WBa2O3F4 (Cc) by r2SCAN meta-GGA → shear modulus of elasticity 30.1 GPa, Young's modulus E 78.4 GPa, transverse contraction ratio 0.30, density 6.15 g/cm^3, K 63.8 GPa, universal anisotropy index A^U 0.48
CsPaSe3 (Pm-3m) by r2SCAN+rVV10 → shear modulus of elasticity 30.5 GPa, Young's modulus E 78.0 GPa, transverse contraction ratio 0.28, density 6.01 g/cm^3, K 59.2 GPa, universal anisotropy index A^U 1.7
Al5IrRh4 (P4/mmm) by r2SCAN meta-GGA → shear modulus of elasticity 119 GPa, Young's modulus E 303 GPa, transverse contraction ratio 0.27, density 9.26 g/cm^3, K 223 GPa, universal anisotropy index A^U 0.03
CoMo3B3 (Cmcm) by r2SCAN meta-GGA → shear modulus of elasticity 208 GPa, Young's modulus E 516 GPa
GaCsSe3 (P2_1/c) by r2SCAN+rVV10 → shear modulus of elasticity 7 GPa, Young's modulus E 19 GPa
LaI2F (P6_3/mmc) by r2SCAN+rVV10 → shear modulus of elasticity 14.0 GPa, Young's modulus E 35.6 GPa, transverse contraction ratio 0.28, density 5.49 g/cm^3, K 21.8 GPa, universal anisotropy index A^U 2.7
TaBa3As3O (Pnma) by r2SCAN+rVV10 → shear modulus of elasticity 17.0 GPa, Young's modulus E 45.0 GPa, transverse contraction ratio 0.32, density 5.47 g/cm^3, K 41.7 GPa, universal anisotropy index A^U 1.5
Pd4Mo (I4/m) by r2SCAN meta-GGA → shear modulus of elasticity 83.4 GPa, Young's modulus E 222 GPa, transverse contraction ratio 0.33, density 11.7 g/cm^3, K 219 GPa, universal anisotropy index A^U 0.85
MnGaGe (P4/nmm) by r2SCAN meta-GGA → shear modulus of elasticity 44 GPa, Young's modulus E 110 GPa
AgZn2AlSe4 (I-42m) by r2SCAN meta-GGA → shear modulus of elasticity 24 GPa, Young's modulus E 64 GPa
Sn7Ni7Ta6 (R3) by r2SCAN meta-GGA → shear modulus of elasticity 79 GPa, Young's modulus E 201 GPa
CdLiPO4 (Pna2_1) by r2SCAN meta-GGA → shear modulus of elasticity 35.2 GPa, Young's modulus E 91.7 GPa, transverse contraction ratio 0.30, density 4.39 g/cm^3, K 76.9 GPa, universal anisotropy index A^U 0.22